Formula  Space group  Functional  E above hull [meV per atom]  Crystal binding energy relative to isolated atoms [eV atom⁻¹]  Volumetric mass density [g/cm3]
Ag3As2O8Sc  No. 12  r2SCAN meta-GGA  17  4.41  5.74
NNa3O4  No. 61  r2SCAN meta-GGA  0.0  3.57  2.64